Computed values

LaMg3Ni (space group P21/m)
functional: r²SCAN
hull distance: 34 meV atom⁻¹
cohesive energy per atom: 2.89 eV/atom
total density of states (TDOS) at E$_{F}$: 0.49 per eV per atom
unenhanced Sommerfeld coefficient γ: 5.80 mJ/(mol K²)
crystal density: 3.96 g cm⁻³

tetragonal CaLa$_{3}$Ag$_{4}$ (space group P4/mmm)
functional: r²SCAN
hull distance: 11 meV atom⁻¹
cohesive energy per atom: 3.44 eV/atom
total density of states (TDOS) at E$_{F}$: 0.80 per eV per atom
unenhanced Sommerfeld coefficient γ: 15.04 mJ/(mol K²)
crystal density: 6.81 g cm⁻³

orthorhombic NaNiPu$_{2}$S$_{4}$ (space group Cmcm)
functional: r²SCAN
hull distance: 61 meV atom⁻¹
cohesive energy per atom: 4.66 eV/atom
total density of states (TDOS) at E$_{F}$: 0.40 per eV per atom
unenhanced Sommerfeld coefficient γ: 7.52 mJ/(mol K²)
crystal density: 6.48 g cm⁻³
heat of formation with spin-orbit effects included: -1.642 eV/atom

tetragonal Zr$_{9}$In$_{2}$Sn (space group P4/mmm)
functional: r²SCAN
hull distance: 10 meV atom⁻¹
cohesive energy per atom: 5.27 eV/atom
total density of states (TDOS) at E$_{F}$: 0.64 per eV per atom
unenhanced Sommerfeld coefficient γ: 18.0 mJ/(mol K²)
crystal density: 7.28 g cm⁻³
heat of formation with spin-orbit effects included: -0.332 eV/atom

tetragonal V$_{6}$MoRu (space group P4/mmm)
functional: r²SCAN
hull distance: 17 meV atom⁻¹
cohesive energy per atom: 5.20 eV/atom
total density of states (TDOS) at E$_{F}$: 0.93 per eV per atom
unenhanced Sommerfeld coefficient γ: 17.60 mJ/(mol K²)
crystal density: 7.76 g cm⁻³

monoclinic Mg$_{8}$In$_{2}$Ga (space group C2/m)
functional: r²SCAN
hull distance: 49 meV atom⁻¹
cohesive energy per atom: 2.01 eV/atom
total density of states (TDOS) at E$_{F}$: 0.36 per eV per atom
unenhanced Sommerfeld coefficient γ: 9.3 mJ/(mol K²)
crystal density: 3.43 g cm⁻³

V3CrMn (space group Cmcm)
functional: r²SCAN
hull distance: 12 meV atom⁻¹
cohesive energy per atom: 4.23 eV/atom
total density of states (TDOS) at E$_{F}$: 0.61 per eV per atom
unenhanced Sommerfeld coefficient γ: 7.20 mJ/(mol K²)
crystal density: 6.89 g cm⁻³

monoclinic Tl$_{5}$TaSe$_{6}$ (space group C2/m)
functional: r²SCAN+rVV10
hull distance: 34 meV atom⁻¹
cohesive energy per atom: 3.57 eV/atom
total density of states (TDOS) at E$_{F}$: 0.25 per eV per atom
unenhanced Sommerfeld coefficient γ: 7.1 mJ/(mol K²)
crystal density: 8.45 g cm⁻³
heat of formation with spin-orbit effects included: -0.494 eV/atom

tetragonal Mg$_{4}$TaRh$_{5}$ (space group P4/mmm)
functional: r²SCAN
hull distance: 81 meV atom⁻¹
cohesive energy per atom: 4.76 eV/atom
total density of states (TDOS) at E$_{F}$: 0.38 per eV per atom
unenhanced Sommerfeld coefficient γ: 8.9 mJ/(mol K²)
crystal density: 8.70 g cm⁻³
heat of formation with spin-orbit effects included: -0.554 eV/atom

Mn3Ir (space group P63/mmc)
functional: r²SCAN
hull distance: 28 meV atom⁻¹
cohesive energy per atom: 4.54 eV/atom
total density of states (TDOS) at E$_{F}$: 0.51 per eV per atom
unenhanced Sommerfeld coefficient γ: 4.84 mJ/(mol K²)
crystal density: 10.49 g cm⁻³
heat of formation with spin-orbit effects included: -0.332 eV/atom
measured: Mn3Ir (L12 (AuCu3 type), Pm-3m): density = 11070 kg/m³, or 11.07 g/cm³

cubic LaYScMg (space group F$\bar{4}$3m)
functional: r²SCAN
hull distance: 86 meV atom⁻¹
cohesive energy per atom: 3.42 eV/atom
total density of states (TDOS) at E$_{F}$: 1.27 per eV per atom
unenhanced Sommerfeld coefficient γ: 11.96 mJ/(mol K²)
crystal density: 4.16 g cm⁻³

rhombohedral Ta$_{2}$CrFe$_{3}$ (space group R$\bar{3}$m)
functional: r²SCAN
hull distance: 38 meV atom⁻¹
cohesive energy per atom: 5.60 eV/atom
total density of states (TDOS) at E$_{F}$: 0.74 per eV per atom
unenhanced Sommerfeld coefficient γ: 10.50 mJ/(mol K²)
crystal density: 12.02 g cm⁻³
heat of formation with spin-orbit effects included: -0.040 eV/atom

Eu2VSbO7 (space group Ima2)
functional: r²SCAN
hull distance: 13 meV atom⁻¹
cohesive energy per atom: 5.58 eV/atom
total density of states (TDOS) at E$_{F}$: 0.92 per eV per atom
unenhanced Sommerfeld coefficient γ: 23.8 mJ/(mol K²)
crystal density: 7.03 g cm⁻³
heat of formation with spin-orbit effects included: -2.721 eV/atom

tetragonal LaZrSb (space group P4/nmm)
functional: r²SCAN+rVV10
hull distance: 34 meV atom⁻¹
cohesive energy per atom: 5.31 eV/atom
total density of states (TDOS) at E$_{F}$: 0.54 per eV per atom
unenhanced Sommerfeld coefficient γ: 3.81 mJ/(mol K²)
crystal density: 6.94 g cm⁻³
heat of formation with spin-orbit effects included: -0.980 eV/atom

tetragonal Zr$_{4}$NiCu (space group P4/mcc)
functional: r²SCAN
hull distance: 6 meV atom⁻¹
cohesive energy per atom: 5.43 eV/atom
total density of states (TDOS) at E$_{F}$: 0.91 per eV per atom
unenhanced Sommerfeld coefficient γ: 12.90 mJ/(mol K²)
crystal density: 7.22 g cm⁻³

monoclinic Gd$_{3}$Sc$_{2}$S$_{7}$ (space group Cm)
functional: r²SCAN
hull distance: 0.0 meV atom⁻¹
cohesive energy per atom: 5.71 eV/atom
total density of states (TDOS) at E$_{F}$: 0.14 per eV per atom
unenhanced Sommerfeld coefficient γ: 4.0 mJ/(mol K²)
crystal density: 5.02 g cm⁻³

BaSr2LaRh (space group P4/mmm)
functional: r²SCAN
hull distance: 109 meV atom⁻¹
cohesive energy per atom: 3.22 eV/atom
total density of states (TDOS) at E$_{F}$: 0.82 per eV per atom
unenhanced Sommerfeld coefficient γ: 9.65 mJ/(mol K²)
crystal density: 4.31 g cm⁻³

LaAg2CuF8 (space group P-1)
functional: r²SCAN+U
hull distance: 76 meV atom⁻¹
total density of states (TDOS) at E$_{F}$: 0.40 per eV per atom
unenhanced Sommerfeld coefficient γ: 11.3 mJ/(mol K²)
crystal density: 5.45 g cm⁻³

hexagonal SrGaGe (space group P$\bar{6}$m2)
functional: r²SCAN
hull distance: 20 meV atom⁻¹
cohesive energy per atom: 3.45 eV/atom
total density of states (TDOS) at E$_{F}$: 0.34 per eV per atom
unenhanced Sommerfeld coefficient γ: 2.43 mJ/(mol K²)
crystal density: 5.14 g cm⁻³

La2Co2Ge2N (space group C2/m)
functional: r²SCAN
hull distance: 58 meV atom⁻¹
cohesive energy per atom: 5.03 eV/atom
total density of states (TDOS) at E$_{F}$: 0.42 per eV per atom
unenhanced Sommerfeld coefficient γ: 6.86 mJ/(mol K²)
crystal density: 7.25 g cm⁻³

orthorhombic La$_{2}$Pt$_{3}$P (space group Fmmm)
functional: r²SCAN
hull distance: 27 meV atom⁻¹
cohesive energy per atom: 6.05 eV/atom
total density of states (TDOS) at E$_{F}$: 0.39 per eV per atom
unenhanced Sommerfeld coefficient γ: 5.58 mJ/(mol K²)
crystal density: 11.2 g cm⁻³
heat of formation with spin-orbit effects included: -1.308 eV/atom

orthorhombic Y$_{4}$CoPd$_{3}$ (space group Pmm2)
functional: r²SCAN
hull distance: 47 meV atom⁻¹
cohesive energy per atom: 4.86 eV/atom
total density of states (TDOS) at E$_{F}$: 0.65 per eV per atom
unenhanced Sommerfeld coefficient γ: 12.24 mJ/(mol K²)
crystal density: 6.97 g cm⁻³

tetragonal Sc$_{2}$HfSi$_{2}$ (space group P4/mbm)
functional: r²SCAN
hull distance: 98 meV atom⁻¹
cohesive energy per atom: 5.48 eV/atom
total density of states (TDOS) at E$_{F}$: 0.87 per eV per atom
unenhanced Sommerfeld coefficient γ: 10.25 mJ/(mol K²)
crystal density: 5.70 g cm⁻³
heat of formation with spin-orbit effects included: -0.731 eV/atom

orthorhombic BaAu$_{2}$In$_{2}$ (space group Pnma)
functional: r²SCAN
hull distance: 0.0 meV atom⁻¹
cohesive energy per atom: 3.39 eV/atom
total density of states (TDOS) at E$_{F}$: 0.55 per eV per atom
unenhanced Sommerfeld coefficient γ: 6.50 mJ/(mol K²)
crystal density: 9.63 g cm⁻³
heat of formation with spin-orbit effects included: -0.667 eV/atom